Simulation summary

We ran DFT-r2SCAN on ZrNb3Al2C2 [P3m1] and found that its volume of the conventional unit cell is 121.5 Å³, its number of atoms in the cell is 8 and its volume per atom is 15.19 Å³. We ran SevenNet-0+D3(BJ) (machine-learned potential) on ZnSe2C2O6F6 [R-3] and found that its volume of the conventional unit cell (hexagonal axes) is 703.0 Å³, its number of formula units Z is 3 and its volume per atom is 13.78 Å³. We ran DFT-PBEsol on BeTl2SiTe4 [I-42m] and found that its volume of the conventional unit cell is 450.1 Å³ and its number of formula units Z is 2. When SrH2SeS [P3m1] is calculated with r²SCAN+D3(BJ), the volume of the conventional unit cell is 114.6 Å³ and the number of atoms in the cell is 5. We ran r²SCAN+rVV10 on MnSi2Bi [P2/m] and found that its volume of the conventional unit cell (Z = 20) is 1378 Å³ and its volume per atom is 17.22 Å³. When YIrSi3 [I4mm] is calculated with PET-MAD-S 1.6 (machine-learned potential), the volume of the conventional unit cell (10 atoms) is 170.0 Å³. When SrBiF5 [C2/c] is calculated with DFT-r2SCAN, the volume of the conventional unit cell (28 atoms) is 404.0 Å³. When fluorite-type PtSn2 is calculated with WC, the volume of the conventional unit cell (Z = 4) is 274.6 Å³. When K16LiV8Mn7H48 [Fm-3m] is calculated with r²SCAN+rVV10, the volume of the conventional unit cell (Z = 4) is 3805 Å³. When ordered GaTe0.5Se0.5 [P3m1] is calculated with r²SCAN+D3(BJ), the volume of the conventional unit cell (8 atoms) is 218.5 Å³. When C28H26N4O6 [P-1] is calculated with r²SCAN+rVV10, the volume of the conventional unit cell is 633.6 Å³ and the number of formula units Z is 1. When Hf2ScPt2Ag3 [Amm2] is calculated with MACE-MPA-0 (machine-learned potential), the volume of the conventional unit cell is 309.2 Å³ and the number of atoms in the cell is 16. When C4H12AlF5N10 [Fdd2] is calculated with r²SCAN+rVV10, the volume of the conventional unit cell is 2207 Å³ and the number of formula units Z is 8. We ran DFT-r2SCAN on LiCa2CuH6 [Fm-3m] and found that its volume of the conventional unit cell is 376.0 Å³ and its number of atoms in the cell is 40. We ran DFT-PBEsol on VRh3 [Pm-3m] and found that its volume of the conventional unit cell (4 atoms) is 52.95 Å³. When FeIrPt6 [I4/mmm] is calculated with DFT-r2SCAN, the volume of the conventional unit cell (Z = 2) is 238.0 Å³.